Calculated properties

r²SCAN gives monoclinic MgBa2F6 (P21/c, No. 14) a valence-band separation E_v1 − E_v2 of 0.00 eV.

r²SCAN+rVV10 gives orthorhombic GaKCl4 (Pnma, No. 62) a valence-band separation E_v1 − E_v2 of 0.00 eV.

r²SCAN+rVV10 predicts that triclinic C10H10HgI2N4 (P-1, No. 2) has a valence-band separation E_v1 − E_v2 of 0.01 eV.

r²SCAN gives monoclinic Y4O13NH9 (P21, No. 4) a valence-band separation E_v1 − E_v2 of 0.00 eV.

r²SCAN gives MgTaOsAl (F-43m) a valence-band separation E_v1 − E_v2 of 0.00 eV.

r²SCAN gives tetragonal Li7AsN4 (P42/nmc, No. 137) a valence-band separation E_v1 − E_v2 of 0.30 eV.

r²SCAN gives Na10O3Br4 (I4/mmm) a valence-band separation E_v1 − E_v2 of 0.00 eV.

r²SCAN gives rhombohedral AgY3Ca3S8 (R-3m, No. 166) a valence-band separation E_v1 − E_v2 of 0.54 eV.

r²SCAN+rVV10 predicts that hexagonal GaS has a valence-band separation E_v1 − E_v2 of 1.01 eV.

r²SCAN+rVV10 predicts that cubic SnRb4S4 (P-43n, No. 218) has a valence-band separation E_v1 − E_v2 of 0.00 eV.

r²SCAN+rVV10 gives Sr2BiGaSe5 (Cmc21) a valence-band separation E_v1 − E_v2 of 0.16 eV.

r²SCAN+rVV10 gives orthorhombic GeTe2 (Fdd2, No. 43) a valence-band separation E_v1 − E_v2 of 0.00 eV.

r²SCAN gives CsRb(BH4)2 (P-3m1) a valence-band separation E_v1 − E_v2 of 0.00 eV.

r²SCAN gives monoclinic BiY2H3 (C2/m, No. 12) a valence-band separation E_v1 − E_v2 of 0.33 eV.

r²SCAN gives monoclinic NbBeCaN3 (P21/m, No. 11) a valence-band separation E_v1 − E_v2 of 0.03 eV.

r²SCAN predicts that hexagonal Ta7YO19 (P-6c2, No. 188) has a valence-band separation E_v1 − E_v2 of 0.00 eV.

r²SCAN predicts that tetragonal Nb5Ba2NaO15 (P4bm, No. 100) has a valence-band separation E_v1 − E_v2 of 0.00 eV.

r²SCAN+rVV10 predicts that orthorhombic K5OIBr2 (Immm, No. 71) has a valence-band separation E_v1 − E_v2 of 0.36 eV.

r²SCAN+rVV10 predicts that trigonal Pb2TeI2 (P-3m1, No. 164) has a valence-band separation E_v1 − E_v2 of 0.59 eV.

r²SCAN predicts that tetragonal AlLiGeS4 (I-4, No. 82) has a valence-band separation E_v1 − E_v2 of 0.01 eV.

r²SCAN+rVV10 predicts that triclinic SrH4P2O8 (P1, No. 1) has a valence-band separation E_v1 − E_v2 of 0.02 eV.

r²SCAN+rVV10 gives triclinic C12H12Cl2N2O3 (P-1, No. 2) a valence-band separation E_v1 − E_v2 of 0.18 eV.

r²SCAN gives AgNO3 (R3c) a valence-band separation E_v1 − E_v2 of 0.00 eV.

r²SCAN gives trigonal GaHgNaF6 (P-31c, No. 163) a valence-band separation E_v1 − E_v2 of 0.00 eV.

r²SCAN gives AlMgNa2F7 weberite a valence-band separation E_v1 − E_v2 of 0.00 eV.

r²SCAN predicts that monoclinic NbMgO3F (C2/m, No. 12) has a valence-band separation E_v1 − E_v2 of 0.09 eV.

r²SCAN+rVV10 predicts that tetragonal CdKRb2Br5 (I4/mcm, No. 140) has a valence-band separation E_v1 − E_v2 of 0.06 eV.

r²SCAN predicts that orthorhombic Li2Ge4O9 (Pca21, No. 29) has a valence-band separation E_v1 − E_v2 of 0.00 eV.

r²SCAN+rVV10 gives Bi2ZnSe4 (C2/m) a valence-band separation E_v1 − E_v2 of 0.01 eV.

r²SCAN+rVV10 predicts that triclinic C13H8BrClFNO (P-1, No. 2) has a valence-band separation E_v1 − E_v2 of 0.00 eV.

r²SCAN+rVV10 predicts that RbTl2HoCl6 (R3) has a valence-band separation E_v1 − E_v2 of 0.19 eV.

r²SCAN predicts that orthorhombic Ac2LiHS3 (Immm, No. 71) has a valence-band separation E_v1 − E_v2 of 1.26 eV.